| Formula | Space group | Method | Result |
|---|---|---|---|
| Ru2Ra2O7 | #166 | r2SCAN meta-GGA | conventional cell volume (hexagonal axes) 964.3 Å³; number of atoms in the cell 66; volume per atom 14.61 Å³ |
| CsCl-type IrGa | Pm-3m | r2SCAN meta-GGA | conventional cell volume (2 atoms) 27.72 Å³; volume per atom 13.86 Å³ |
| RuZn3O5 | #62 | r2SCAN meta-GGA | conventional cell volume 418.7 Å³; number of formula units Z 4 |
| YAgTe2 | #113 | r2SCAN meta-GGA | conventional cell volume (Z = 2) 239.4 Å³; volume per atom 29.92 Å³ |
| Al3IrNb2 | #194 | CHGNet 0.3.0 (machine-learned potential) | conventional cell volume 187.9 Å³; number of formula units Z 2 |
| InCdBa2 | #225 | SCAN+rVV10 | conventional cell volume 594.3 Å³; number of atoms in the cell 16 |
| Sr3AsBi | Pmmn | DFT-LDA | conventional cell volume (10 atoms) 340.0 Å³ |
| MgTiF6 | R-3 | vdW-DF3-opt1 | conventional cell volume (hexagonal axes) 304.5 Å³; number of formula units Z 3 |